Calculated properties

When BaBeSiO4 (Cm) is calculated with diffusion Monte Carlo on cohesion (with LDA's fixed nodes), the DMC cohesive energy is 6.233 eV per atom.